DFT results

Task: estimate the r²SCAN result for Pb3Ta4O13 (R3m).
Answer: unit cell volume (hexagonal axes, 60 atoms) 889.2 Å³ and volume per atom 14.82 Å³

Q: What does r²SCAN give for Rb2LaPd5As2 (I4/mmm)?
A: The cell volume V is 475.2 Å³ and the number of formula units Z is 2.

Q: What does r2SCAN+rVV10 give for Cs2PbAs2 (Ibam)?
A: The unit cell volume (20 atoms) is 816.6 Å³.

Task: estimate the PET-OMAD-S+D3(BJ) (machine-learned potential) result for B4 ZnO.
Answer: conventional cell volume 46.40 Å³ and number of atoms in the cell 4

Task: estimate the r2SCAN+D3(BJ)+SOC result for CNH6F (R3m).
Answer: unit-cell volume (hexagonal axes) 220.1 Å³ and number of formula units Z 3

Task: estimate the r2SCAN+rVV10 result for AsTeBr (P3m1).
Answer: cell volume (3 atoms) 86.07 Å³

Task: estimate the r²SCAN result for V5B6 (Cmmm).
Answer: unit-cell volume (Z = 2) 189.9 Å³

Q: What does r²SCAN give for MgCdO2 (P3m1)?
A: The unit cell volume is 56.00 Å³ and the number of atoms in the cell is 4.

Q: What does r2SCAN+rVV10 give for CdGaAlTe4 (I-4)?
A: The cell volume is 448.7 Å³ and the number of atoms in the cell is 14.

Task: estimate the r²SCAN result for CsTaO3 (R-3).
Answer: cell volume (hexagonal axes, 30 atoms) 543.6 Å³

Task: estimate the GGA-PBE result for Ge7C (P3m1).
Answer: cell volume V 168.1 Å³ and number of formula units Z 1

Task: estimate the r²SCAN result for Ti9C2N4 (P-3c1).
Answer: unit cell volume 341.7 Å³ and number of atoms in the cell 30

Q: What does r²SCAN give for RhCo3Al4 (P4/mmm)?
A: The unit cell volume (Z = 1) is 94.18 Å³ and the volume per atom is 11.77 Å³.

Q: What does DFT-LDA give for CsCl-type RhIn (Pm-3m)?
A: The conventional cell volume (Z = 1) is 31.70 Å³ and the volume per atom is 15.85 Å³.

Q: What does r²SCAN give for Au2HfAl (Fm-3m)?
A: The unit cell volume is 282.7 Å³ and the number of formula units Z is 4.

Q: What does GGA-PBEsol give for MnAu4Ag (P4/mmm) (remark: not the ground state)?
A: The volume of the conventional unit cell (6 atoms) is 99.50 Å³ and the volume per atom is 16.58 Å³.